DFT results

| Crystal | Symmetry | measured | Theory | Result |
|---|---|---|---|---|
| Zn$_2$Sc$_3$ | P4/mmm, no. 123 | - | r2SCAN | energy above hull 29 meV/atom; cohesive energy 3.32 eV/atom; states at Fermi level 0.80 per eV per atom; unenhanced Sommerfeld coefficient 9.40 mJ/(mol K²); density 4.44 g/cm³ |
| Sn$_2$RhY | Cmcm, no. 63 | - | r2SCAN | energy above hull 5 meV/atom; cohesive energy 4.79 eV/atom; states at Fermi level 0.38 per eV per atom; unenhanced Sommerfeld coefficient 3.56 mJ/(mol K²); density 8.19 g/cm³; formation energy with spin-orbit coupling -0.763 eV/atom |
| AlGa$_4$In | C2/m, no. 12 | - | r2SCAN | energy above hull 80 meV/atom; cohesive energy 2.81 eV/atom; states at Fermi level 0.31 per eV per atom; unenhanced Sommerfeld coefficient 4.44 mJ/(mol K²); density 5.63 g/cm³ |
| CdK$_5$F$_8$ | I$\bar{4}$, no. 82 | - | r2SCAN | energy above hull 43 meV/atom; cohesive energy 3.50 eV/atom; states at Fermi level 0.77 per eV per atom; unenhanced Sommerfeld coefficient 25.3 mJ/(mol K²); density 3.43 g/cm³ |
| CeIBr | P63/mmc | - | r2SCAN+rVV10 | energy above hull 39 meV/atom; cohesive energy 4.15 eV/atom; states at Fermi level 0.30 per eV per atom; unenhanced Sommerfeld coefficient 2.13 mJ/(mol K²); density 5.32 g/cm³ |
| RbNaHg2Sb2 | P-3m1 | - | r2SCAN+rVV10 | energy above hull 9 meV/atom; cohesive energy 1.90 eV/atom; states at Fermi level 0.05 per eV per atom; unenhanced Sommerfeld coefficient 0.66 mJ/(mol K²); density 6.68 g/cm³; formation energy with spin-orbit coupling -0.415 eV/atom |
| ZrHfAsP | P$\bar{6}$m2, no. 187 | - | r2SCAN | energy above hull 0.0 meV/atom; cohesive energy 6.00 eV/atom; states at Fermi level 0.25 per eV per atom; unenhanced Sommerfeld coefficient 2.36 mJ/(mol K²); density 8.17 g/cm³; formation energy with spin-orbit coupling -1.428 eV/atom |
| Sn$_2$Sr$_6$NS | Fm$\bar{3}$m, no. 225 | - | r2SCAN+rVV10 | energy above hull 45 meV/atom; cohesive energy 3.76 eV/atom; states at Fermi level 0.60 per eV per atom; unenhanced Sommerfeld coefficient 14.1 mJ/(mol K²); density 4.26 g/cm³; formation energy with spin-orbit coupling -1.117 eV/atom |
| In$_3$MgY$_4$ | I4/mmm, no. 139 | - | r2SCAN | energy above hull 49 meV/atom; cohesive energy 3.69 eV/atom; states at Fermi level 0.53 per eV per atom; unenhanced Sommerfeld coefficient 9.92 mJ/(mol K²); density 5.67 g/cm³ |
| RhNiCoV | Pmmm, no. 47 | - | r2SCAN | energy above hull 13 meV/atom; cohesive energy 5.12 eV/atom; states at Fermi level 0.44 per eV per atom; unenhanced Sommerfeld coefficient 4.16 mJ/(mol K²); density 9.45 g/cm³ |
| SnAgPt$_6$ | P4/mmm, no. 123 | - | r2SCAN | energy above hull 48 meV/atom; cohesive energy 5.20 eV/atom; states at Fermi level 1.03 per eV per atom; unenhanced Sommerfeld coefficient 19.44 mJ/(mol K²); density 18.17 g/cm³; formation energy with spin-orbit coupling -0.143 eV/atom |
| ZnCuZrSc | F$\bar{4}$3m, no. 216 | - | r2SCAN | energy above hull 54 meV/atom; cohesive energy 4.01 eV/atom; states at Fermi level 0.70 per eV per atom; unenhanced Sommerfeld coefficient 6.56 mJ/(mol K²); density 6.18 g/cm³ |
| Sn$_3$Zr$_2$Y$_4$N$_3$ | C2/c, no. 15 | - | r2SCAN | energy above hull 124 meV/atom; cohesive energy 5.62 eV/atom; states at Fermi level 0.30 per eV per atom; unenhanced Sommerfeld coefficient 8.5 mJ/(mol K²); density 6.63 g/cm³; formation energy with spin-orbit coupling -1.286 eV/atom |
| PdCo$_2$S$_4$ | Fd$\bar{3}$m, no. 227 | - | r2SCAN | energy above hull 31 meV/atom; cohesive energy 4.10 eV/atom; states at Fermi level 0.53 per eV per atom; unenhanced Sommerfeld coefficient 8.82 mJ/(mol K²); density 5.40 g/cm³ |
| Sr2CoRhSi2 | P-4m2 | - | r2SCAN+rVV10 | energy above hull 25 meV/atom; cohesive energy 4.66 eV/atom; states at Fermi level 0.45 per eV per atom; unenhanced Sommerfeld coefficient 6.42 mJ/(mol K²); density 4.64 g/cm³ |
| Sc$_8$CS$_4$ | R$\bar{3}$m, no. 166 | - | r2SCAN | energy above hull 34 meV/atom; cohesive energy 5.42 eV/atom; states at Fermi level 0.43 per eV per atom; unenhanced Sommerfeld coefficient 13.1 mJ/(mol K²); density 3.36 g/cm³ |
| ZnAgSb | C2/m, no. 12 | - | r2SCAN | energy above hull 78 meV/atom; cohesive energy 2.28 eV/atom; states at Fermi level 0.11 per eV per atom; unenhanced Sommerfeld coefficient 0.75 mJ/(mol K²); density 7.22 g/cm³; formation energy with spin-orbit coupling 0.012 eV/atom |
| YZn3 | Pmmn | - | r2SCAN | energy above hull 33 meV/atom; cohesive energy 2.51 eV/atom; states at Fermi level 0.51 per eV per atom; unenhanced Sommerfeld coefficient 4.80 mJ/(mol K²); density 6.42 g/cm³ |
| Ag$_3$Pd$_2$La$_3$ | Cmcm, no. 63 | - | r2SCAN | energy above hull 31 meV/atom; cohesive energy 4.11 eV/atom; states at Fermi level 0.55 per eV per atom; unenhanced Sommerfeld coefficient 10.24 mJ/(mol K²); density 8.12 g/cm³ |
| Sn$_2$Co$_2$Ti | Pmmn, no. 59 | - | r2SCAN | energy above hull 90 meV/atom; cohesive energy 4.34 eV/atom; states at Fermi level 0.29 per eV per atom; unenhanced Sommerfeld coefficient 3.45 mJ/(mol K²); density 8.15 g/cm³; formation energy with spin-orbit coupling -0.208 eV/atom |
| Al$_4$PtRu$_2$Ni | R$\bar{3}$m, no. 166 | - | r2SCAN | energy above hull 46 meV/atom; cohesive energy 5.51 eV/atom; states at Fermi level 0.37 per eV per atom; unenhanced Sommerfeld coefficient 7.04 mJ/(mol K²); density 8.98 g/cm³; formation energy with spin-orbit coupling -0.842 eV/atom |
| Sn$_2$Ni$_2$Ce | P4/nmm, no. 129 | Sommerfeld coefficient = 250 mJ/(mol K²) (CaBe2Ge2 type, heat capacity) | r2SCAN | energy above hull 0.0 meV/atom; cohesive energy 4.50 eV/atom; states at Fermi level 0.65 per eV per atom; unenhanced Sommerfeld coefficient 7.60 mJ/(mol K²); density 8.27 g/cm³; formation energy with spin-orbit coupling -0.535 eV/atom |
| zinc tin arsenide (ZnSnAs2) | R3m, no. 160 | ZnSnAs2 (I-42d): formation enthalpy = -58.6 kJ/mol, or -0.152 eV/atom; ZnSnAs2 (chalcopyrite, I-42d): density = 5.53 g/cm³ (pycnometric) | r2SCAN+rVV10 | energy above hull 41 meV/atom; cohesive energy 3.03 eV/atom; states at Fermi level 0.017 per eV per atom; unenhanced Sommerfeld coefficient 0.16 mJ/(mol K²); density 5.55 g/cm³; formation energy with spin-orbit coupling -0.207 eV/atom |
| ZnFe$_2$ | P$\bar{3}$m1, no. 164 | - | r2SCAN | energy above hull 46 meV/atom; cohesive energy 3.57 eV/atom; states at Fermi level 0.53 per eV per atom; unenhanced Sommerfeld coefficient 3.72 mJ/(mol K²); density 8.12 g/cm³ |
| Mn$_3$N | Amm2, no. 38 | - | r2SCAN | energy above hull 57 meV/atom; cohesive energy 3.94 eV/atom; states at Fermi level 0.34 per eV per atom; unenhanced Sommerfeld coefficient 3.24 mJ/(mol K²); density 6.18 g/cm³ |
| PdIr$_3$Ba$_2$Sb$_4$ | P$\bar{4}$m2, no. 115 | - | r2SCAN | energy above hull 27 meV/atom; cohesive energy 4.64 eV/atom; states at Fermi level 0.55 per eV per atom; unenhanced Sommerfeld coefficient 13.0 mJ/(mol K²); density 10.24 g/cm³; formation energy with spin-orbit coupling -0.651 eV/atom |
| Zn$_2$PtCaSi | Imm2, no. 44 | - | r2SCAN | energy above hull 89 meV/atom; cohesive energy 3.67 eV/atom; states at Fermi level 0.42 per eV per atom; unenhanced Sommerfeld coefficient 4.90 mJ/(mol K²); density 7.35 g/cm³; formation energy with spin-orbit coupling -0.583 eV/atom |
| WSr$_2$NaO$_6$ | P2$_1$/c, no. 14 | - | r2SCAN | energy above hull 81 meV/atom; cohesive energy 5.53 eV/atom; states at Fermi level 0.15 per eV per atom; unenhanced Sommerfeld coefficient 3.6 mJ/(mol K²); density 5.71 g/cm³; formation energy with spin-orbit coupling -2.555 eV/atom |
| Ga$_3$Pt$_2$La$_3$ | P$\bar{6}$2m, no. 189 | - | r2SCAN | energy above hull 160 meV/atom; cohesive energy 4.85 eV/atom; states at Fermi level 0.69 per eV per atom; unenhanced Sommerfeld coefficient 12.96 mJ/(mol K²); density 8.76 g/cm³; formation energy with spin-orbit coupling -0.868 eV/atom |
| Al$_7$Pt$_4$La$_3$ | C2/m, no. 12 | - | r2SCAN | energy above hull 50 meV/atom; cohesive energy 5.28 eV/atom; states at Fermi level 0.48 per eV per atom; unenhanced Sommerfeld coefficient 16.0 mJ/(mol K²); density 8.36 g/cm³; formation energy with spin-orbit coupling -1.008 eV/atom |
| AlZnZr$_2$ | P4/mmm, no. 123 | - | r2SCAN | energy above hull 64 meV/atom; cohesive energy 4.49 eV/atom; states at Fermi level 0.86 per eV per atom; unenhanced Sommerfeld coefficient 8.08 mJ/(mol K²); density 6.09 g/cm³ |
| Yb-123 (Cu$_3$YbBa$_2$O$_7$) | - | - | r2SCAN | energy above hull 9 meV/atom; cohesive energy 4.87 eV/atom; states at Fermi level 0.20 per eV per atom; unenhanced Sommerfeld coefficient 6.1 mJ/(mol K²); density 7.32 g/cm³ |